| crystal | symmetry | functional | remark | net magnetic moment [μB/formula unit] |
|---|---|---|---|---|
| USnSe3 | P21/m | r²SCAN+rVV10 | - | 2.0 |
| tetragonal Cu11Hg4Ge5Te20 | I-42m | DFT (r2SCAN) | - | 0.00 |
| rhombohedral LuScH2Cl2 | R3m | r²SCAN+rVV10 | - | 0.00 |
| tetragonal NaMnAsO4 | I-4 | MVS | another spin order may be lower | 5.00 |
| triclinic LiBeSbO3 | P-1 | DFT (r2SCAN) | - | 0.00 |
| tetragonal HfTiCrIr | I4/mmm | PBEsol+SOC | another spin order may be lower | 0.75 |
| rhombohedral ZnV3O7 | R-3 | PBE+U | - | 0.00 |
| orthorhombic RbScI3 | Pnma | r²SCAN+rVV10 | the magnetic order is undecided | 1.0 |
| rhombohedral CaCu3SiGe3O12 | R-3 | DFT (r2SCAN) | another spin order may be lower | 3.0 |
| RbFeGaF6 | P312 | PBE0 | another spin order may be lower | 4.00 |
| CsBi4Se7 | C2/m | DFT (r2SCAN) | - | 0.00 |
| monoclinic Ag24RuP23S24 | Cm | DFT (r2SCAN) | the magnetic order is undecided | 0.92 |
| SnSO4 | Pnma | r²SCAN+rVV10 | - | 0.00 |
| tetragonal Ba2ClF3 | P4mm | r²SCAN+rVV10 | - | 0.00 |
| Ag16Cu7Rh(PO4)8 | P1 | DFT (r2SCAN) | the magnetic order is undecided | 2.00 |
| cubic PaRhPb | F-43m | DFT (r2SCAN) | - | 0.00 |
| orthorhombic EuInCl3 | Cmcm | r²SCAN+rVV10 | the magnetic order is undecided | 7.0 |
| Li4FeF7 | F-43m | PBE+U | - | 0.00 |
| MnBiS2Cl | C2/m | DFT (PBEsol) | another spin order may be lower | 5.0 |
| tetragonal Fe3PtNi2 | P4/mmm | DFT (PBE) | another spin order may be lower | 9.79 |
| orthorhombic Cd2ZnTe2Se | Cmc21 | DFT (r2SCAN) | - | 0.00 |
| Hf3Cu2Zn | P4/mmm | hybrid DFT (HSE06) | another spin order may be lower | 1.76 |
| tetragonal Ba2FeNbO6 (barium iron niobate) | I4/mmm | revTPSS | another spin order may be lower | 5.00 |
| YSe2 | C2/m | DFT (r2SCAN) | - | 0.00 |